Crystal & Space group & Functional & Result \\
\hline
Rb$_2$Cu$_2$HfSe$_4$ & C2/m & r²SCAN+rVV10 & magnitude of C$_Q$(Cu) 7.36 MHz; highest zero-field quadrupole resonance frequency of the Cu nuclei 4.10 MHz; electric field gradient (EFG) V$_{zz}$ at hafnium nuclei -9.94 ×10²¹ V/m²; η of the EFG at Hf 0.33; magnitude of C$_Q$(Hf) 810 MHz; highest zero-field quadrupole resonance frequency of the Hf nuclei 172 MHz \\
Ag$_2$CuMnO$_4$ & P2/m & r²SCAN+U & magnitude of C$_Q$(Mn) 67.6 MHz; highest zero-field quadrupole resonance frequency of the Mn nuclei 19.6 MHz \\
TaNbAuZn & Cmm2 & r2SCAN & magnitude of C$_Q$(Nb) 31.7 MHz; highest zero-field quadrupole resonance frequency of the Nb nuclei 5.19 MHz; electric field gradient (EFG) V$_{zz}$ at zinc nuclei -3.14 ×10²¹ V/m²; η of the EFG at Zn 0.48; magnitude of C$_Q$(Zn) 9.25 MHz; highest zero-field quadrupole resonance frequency of the Zn nuclei 2.66 MHz \\
NbV$_2$Fe$_3$ & P4/mmm & r2SCAN & magnitude of C$_Q$(V) 0.058 MHz; highest zero-field quadrupole resonance frequency of the V nuclei 0.012 MHz \\
LaAg$_5$Ga$_2$ & Immm & r2SCAN & magnitude of C$_Q$(Ga) 15.8 MHz; highest zero-field quadrupole resonance frequency of the Ga nuclei 8.85 MHz \\
Ba$_4$As$_2$Cl & R$\bar{3}$m & r²SCAN+rVV10 & magnitude of C$_Q$(Cl) 3.44 MHz; highest zero-field quadrupole resonance frequency of the Cl nuclei 1.72 MHz \\
hafnium titanate & P$\bar{1}$ & r2SCAN & magnitude of C$_Q$(Ti) 29.3 MHz; highest zero-field quadrupole resonance frequency of the Ti nuclei 6.20 MHz \\
ZnVAsO$_6$ & P$\bar{3}$1c & r2SCAN & magnitude of C$_Q$(V) 3.22 MHz; highest zero-field quadrupole resonance frequency of the V nuclei 0.689 MHz; electric field gradient (EFG) V$_{zz}$ at arsenic nuclei 0.24 ×10²¹ V/m²; η of the EFG at As 0.00; magnitude of C$_Q$(As) 1.78 MHz; highest zero-field quadrupole resonance frequency of the As nuclei 0.889 MHz \\
CsLaMgBr$_6$ & P$\bar{3}$1c & r²SCAN+rVV10 & magnitude of C$_Q$(La) 15.9 MHz; highest zero-field quadrupole resonance frequency of the La nuclei 3.40 MHz; electric field gradient (EFG) V$_{zz}$ at magnesium nuclei -0.182 ×10²¹ V/m²; η of the EFG at Mg 0.00; magnitude of C$_Q$(Mg) 0.876 MHz; highest zero-field quadrupole resonance frequency of the Mg nuclei 0.263 MHz \\
Nb2VB4 & Immm & r2SCAN & magnitude of C$_Q$(V) 4.32 MHz; highest zero-field quadrupole resonance frequency of the V nuclei 0.902 MHz \\
HfTiRu$_2$ & P4/mmm & r2SCAN & magnitude of C$_Q$(Ti) 2.64 MHz; highest zero-field quadrupole resonance frequency of the Ti nuclei 0.566 MHz; electric field gradient (EFG) V$_{zz}$ at ruthenium nuclei 0.13 ×10²¹ V/m²; η of the EFG at Ru 0.00; magnitude of C$_Q$(Ru) 1.43 MHz; highest zero-field quadrupole resonance frequency of the Ru nuclei 0.430 MHz \\
Na2SrZn2O4 & C2/m & r2SCAN & magnitude of C$_Q$(Sr) 60.0 MHz; highest zero-field quadrupole resonance frequency of the Sr nuclei 9.62 MHz; electric field gradient (EFG) V$_{zz}$ at zinc nuclei -12.0 ×10²¹ V/m²; η of the EFG at Zn 0.12; magnitude of C$_Q$(Zn) 35.5 MHz; highest zero-field quadrupole resonance frequency of the Zn nuclei 10.6 MHz \\
Cs2KVF6 & R-3m & r²SCAN+U & magnitude of C$_Q$(K) 0.081 MHz; highest zero-field quadrupole resonance frequency of the K nuclei 0.041 MHz; electric field gradient (EFG) V$_{zz}$ at vanadium nuclei 8.51 ×10²¹ V/m²; η of the EFG at V 0.00; magnitude of C$_Q$(V) 10.7 MHz; highest zero-field quadrupole resonance frequency of the V nuclei 2.29 MHz \\
RbKSiSe$_3$ & C2/m & r²SCAN+rVV10 & magnitude of C$_Q$(K) 1.33 MHz; highest zero-field quadrupole resonance frequency of the K nuclei 0.720 MHz; electric field gradient (EFG) V$_{zz}$ at silicon nuclei -3.16 ×10²¹ V/m²; η of the EFG at Si 0.68 \\
C$_6$H$_{12}$N$_2$O$_6$P$_2$Zn$_2$ & P2$_1$/c & r²SCAN+rVV10 & magnitude of C$_Q$(Zn) 15.0 MHz; highest zero-field quadrupole resonance frequency of the Zn nuclei 4.17 MHz; electric field gradient (EFG) V$_{zz}$ at phosphorus nuclei -0.85 ×10²¹ V/m²; η of the EFG at P 0.49 \\
BaV$_4$F$_{12}$ & I4/mmm & r²SCAN+U & magnitude of C$_Q$(V) 5.52 MHz; highest zero-field quadrupole resonance frequency of the V nuclei 1.18 MHz \\
(NH4)2ReI6 & P4/mnc & r²SCAN+rVV10 & magnitude of C$_Q$(H) 0.210 MHz; highest zero-field quadrupole resonance frequency of the H nuclei 0.158 MHz; electric field gradient (EFG) V$_{zz}$ at rhenium nuclei 3.68 ×10²¹ V/m²; η of the EFG at Re 0.00; magnitude of C$_Q$(Re) 173 MHz; highest zero-field quadrupole resonance frequency of the Re nuclei 51.8 MHz \\
VCrGeC & P$\bar{3}$m1 & r2SCAN & magnitude of C$_Q$(Cr) 0.943 MHz; highest zero-field quadrupole resonance frequency of the Cr nuclei 0.471 MHz; electric field gradient (EFG) V$_{zz}$ at germanium nuclei -18.6 ×10²¹ V/m²; η of the EFG at Ge 0.00; magnitude of C$_Q$(Ge) 88.2 MHz; highest zero-field quadrupole resonance frequency of the Ge nuclei 14.7 MHz \\
Ba$_2$MgPt$_2$ & Immm & r2SCAN & magnitude of C$_Q$(Mg) 13.7 MHz; highest zero-field quadrupole resonance frequency of the Mg nuclei 3.64 MHz \\
Mg$_2$Zr$_3$NiIr$_2$Al & Amm2 & r2SCAN & magnitude of C$_Q$(Ni) 8.23 MHz; highest zero-field quadrupole resonance frequency of the Ni nuclei 4.43 MHz; electric field gradient (EFG) V$_{zz}$ at aluminum nuclei -0.48 ×10²¹ V/m²; magnitude of C$_Q$(Al) 1.71 MHz; highest zero-field quadrupole resonance frequency of the Al nuclei 0.509 MHz \\
Cr$_2$Pt$_9$Sb & P4/mmm & r2SCAN & magnitude of C$_Q$(Sb) 47.5 MHz; highest zero-field quadrupole resonance frequency of the Sb nuclei 14.3 MHz \\
Nb$_{10}$Ge$_6$B & P$\bar{3}$1m & r2SCAN & magnitude of C$_Q$(B) 0.310 MHz; highest zero-field quadrupole resonance frequency of the B nuclei 0.155 MHz \\
Pd$_4$Cu$_3$Al & I4/mmm & r2SCAN & magnitude of C$_Q$(Al) 0.159 MHz; highest zero-field quadrupole resonance frequency of the Al nuclei 0.048 MHz \\
RbSnBrCl$_2$ & P2$_1$/m & r²SCAN+rVV10 & magnitude of C$_Q$(Cl) 23.9 MHz; highest zero-field quadrupole resonance frequency of the Cl nuclei 11.9 MHz \\
CsRbHI$_3$ & Cmcm & r²SCAN+rVV10 & magnitude of C$_Q$(Rb) 17.1 MHz; highest zero-field quadrupole resonance frequency of the Rb nuclei 8.57 MHz; electric field gradient (EFG) V$_{zz}$ at hydrogen nuclei 0.39 ×10²¹ V/m²; η of the EFG at H 0.05; magnitude of C$_Q$(H) 0.027 MHz; highest zero-field quadrupole resonance frequency of the H nuclei 0.020 MHz \\
CsCuPuCl$_6$ & C2 & r²SCAN+U+rVV10 & magnitude of C$_Q$(Cu) 8.62 MHz; highest zero-field quadrupole resonance frequency of the Cu nuclei 4.44 MHz \\
CaMg$_{30}$NbO$_{32}$ & P4/mmm & r2SCAN & magnitude of C$_Q$(Nb) 64.9 MHz; highest zero-field quadrupole resonance frequency of the Nb nuclei 10.8 MHz \\
Sc$_3$ZrO & P4/mmm & r2SCAN & magnitude of C$_Q$(O) 0.864 MHz; highest zero-field quadrupole resonance frequency of the O nuclei 0.259 MHz \\
Ca$_2$LaBiN & P4/mmm & r²SCAN+rVV10 & magnitude of C$_Q$(La) 160 MHz; highest zero-field quadrupole resonance frequency of the La nuclei 34.3 MHz; electric field gradient (EFG) V$_{zz}$ at bismuth nuclei 13.8 ×10²¹ V/m²; η of the EFG at Bi 0.00; magnitude of C$_Q$(Bi) 141 MHz; highest zero-field quadrupole resonance frequency of the Bi nuclei 23.5 MHz \\
K$_2$InVCl$_6$ & P$\bar{1}$ & r²SCAN+U+rVV10 & magnitude of C$_Q$(In) 49.7 MHz; highest zero-field quadrupole resonance frequency of the In nuclei 7.70 MHz; electric field gradient (EFG) V$_{zz}$ at vanadium nuclei -8.58 ×10²¹ V/m²; η of the EFG at V 0.30; magnitude of C$_Q$(V) 10.8 MHz; highest zero-field quadrupole resonance frequency of the V nuclei 2.29 MHz \\
RbNaPtF$_6$ & P312 & r2SCAN & magnitude of C$_Q$(Na) 1.89 MHz; highest zero-field quadrupole resonance frequency of the Na nuclei 0.946 MHz; electric field gradient (EFG) V$_{zz}$ at fluorine nuclei 21.1 ×10²¹ V/m²; η of the EFG at F 0.07 \\
MgPt$_7$Sb$_2$P$_2$ & I4/mmm & r2SCAN & magnitude of C$_Q$(Sb) 127 MHz; highest zero-field quadrupole resonance frequency of the Sb nuclei 38.2 MHz; electric field gradient (EFG) V$_{zz}$ at phosphorus nuclei -2.11 ×10²¹ V/m²; η of the EFG at P 0.00 \\